Within PBEsol+DMFT, NiRh₅ in P4/mmm is found to have an electronic heat capacity coefficient γ of 26.772 mJ/(mol K²).
Ca₂O₄V in I4/mmm was studied in PBEsol+DMFT, where its electronic heat capacity coefficient γ equals 27.461 mJ/(mol K²).
Within PBEsol+DMFT, AgNiSb₂ in P3̄m1 is found to have an electronic heat capacity coefficient γ of 3.536 mJ/(mol K²).
CsCl-type ruthenium aluminide (RuAl) was studied in PBEsol+DMFT, where its electronic heat capacity coefficient γ equals 4.570 mJ/(mol K²).
V2AlC MAX phase in P63/mmc was studied in PBEsol+DMFT, where its electronic heat capacity coefficient γ equals 7.220 mJ/(mol K²). Experimentally, it has a Sommerfeld coefficient of 9.08 mJ/(mol K²) (MAX phase, low-temperature heat capacity).
Within PBEsol+DMFT, CoIr₇ in Fm3̄m is found to have an electronic heat capacity coefficient γ of 35.672 mJ/(mol K²).
A (010)-oriented surface of NiSiV in Pnma (5.3 Å film) was studied in PBEsol+DMFT, where its electronic heat capacity coefficient γ equals 13.650 mJ/(mol K²).
Within PBEsol+DMFT, C₂P₂TiV₃ in P3m1 is found to have an electronic heat capacity coefficient γ of 8.392 mJ/(mol K²).
Within PBEsol+DMFT, IrCo6Ni5 in Cmmm is found to have an electronic heat capacity coefficient γ of 230.4 mJ/(mol K²).
Within PBEsol+DMFT, Ba2CuNi3P8 in P-4m2 is found to have an electronic heat capacity coefficient γ of 15.71 mJ/(mol K²).
Within PBEsol+DMFT, CoNiP₄W₂ in P3̄m1 is found to have an electronic heat capacity coefficient γ of 7.784 mJ/(mol K²).
Within PBEsol+DMFT, a (001)-oriented surface of Cu₄Ni₄Rh in I4/mmm (5.3 Å film) is found to have an electronic heat capacity coefficient γ of 144.27 mJ/(mol K²).
Within PBEsol+DMFT, Hf4NbS8Te2 in P3m1 (-1% uniaxial strain along [11-20]) is found to have an electronic heat capacity coefficient γ of 13.28 mJ/(mol K²).
Within PBEsol+DMFT, NiSi₂Ta₂ in Immm is found to have an electronic heat capacity coefficient γ of 2.635 mJ/(mol K²).
Within PBEsol+DMFT, layered perovskite O₄Sr₂V (+2.4% biaxial strain in the (100) plane) is found to have an electronic heat capacity coefficient γ of 31.171 mJ/(mol K²).
A (112̄0)-oriented surface of AgCu₂Ni in R3̄m (3.9 Å film) was studied in PBEsol+DMFT, where its electronic heat capacity coefficient γ equals 12.128 mJ/(mol K²).
Os2Ni9As in P4/mmm was studied in PBEsol+DMFT, where its electronic heat capacity coefficient γ equals 62.50 mJ/(mol K²).
AsFe₃ in Pm3̄m was studied in PBEsol+DMFT, where its electronic heat capacity coefficient γ equals 112.92 mJ/(mol K²).
Within PBEsol+DMFT, CrPtRh₆ in P4/mmm is found to have an electronic heat capacity coefficient γ of 31.952 mJ/(mol K²).
CoPd2Al3 in P4/mmm was studied in PBEsol+DMFT, where its electronic heat capacity coefficient γ equals 14.178 mJ/(mol K²).
Within PBEsol+DMFT, N₄TiZr₃ in Pmmm is found to have an electronic heat capacity coefficient γ of 7.552 mJ/(mol K²).
HfTiVSe6 in Cm (+1.5% uniaxial strain along [010]) was studied in PBEsol+DMFT, where its electronic heat capacity coefficient γ equals 35.919 mJ/(mol K²).
Heusler Co₂ScSn was studied in PBEsol+DMFT, where its electronic heat capacity coefficient γ equals 33.620 mJ/(mol K²).
Within PBEsol+DMFT, MoSe₂Te₂Zr in P6̄m2 is found to have an electronic heat capacity coefficient γ of 9.960 mJ/(mol K²).